Computed values

At the HSE06 level, Ba12 Mo1 P12 Sb1 Sn2 (P1) shows a computed lowest direct bandgap of 0.64 eV.
At the HSE06 level, K2Al2O(PO4)2 (P-1) shows a computed lowest direct bandgap of 6.89 eV and a computed E_gap with SO coupling of 6.65 eV.
At the HSE06 level, Cs1 Se1 Te1 Y1 (R3m) shows a computed lowest direct bandgap of 2.56 eV, a computed E_gap with SO coupling of 1.93 eV and a computed direct gap Eg,dir with spin-orbit coupling included of 2.29 eV.
According to HSE06, Na2OsO4 (P-62m) has a computed lowest direct bandgap of 1.92 eV, a computed E_gap with SO coupling of 1.80 eV and a computed direct gap Eg,dir with spin-orbit coupling included of 1.87 eV.
According to HSE06, AgMgRuF6 (P-31c) has a computed lowest direct bandgap of 2.65 eV.
At the r2SCAN+U+rVV10 level, Cl2 Fe1 (C2/m) shows a computed lowest direct bandgap of 2.64 eV.
According to HSE06, Cu2HgSnSe2S2 (C2) has a computed lowest direct bandgap of 0.53 eV and a computed E_gap with SO coupling of 0.51 eV.
At the r2SCANh level, Ge1 In2 Mg1 Na4 S6 Se2 (P2/m) shows a computed lowest direct bandgap of 1.28 eV, a computed E_gap with SO coupling of 1.03 eV, a density ρ of 3.84 g cm⁻³ and a decomposition energy (negative if stable) of 78 meV per atom.
At the HSE06 level, In7 Se10 (R32) shows a computed lowest direct bandgap of 2.01 eV and a computed E_gap with SO coupling of 1.95 eV.
According to HSE06, Co3Ti3Te2O16 (Cm) has a computed lowest direct bandgap of 1.69 eV and a computed E_gap with SO coupling of 1.68 eV.
At the HSE06 level, Ag1 K1 Po1 (P4/nmm) shows a computed lowest direct bandgap of 0.79 eV, a computed E_gap with SO coupling of 0.05 eV and a computed direct gap Eg,dir with spin-orbit coupling included of 0.05 eV.
According to HSE06, Co1 Cr1 Ga1 O4 (P4_122) has a computed lowest direct bandgap of 4.26 eV.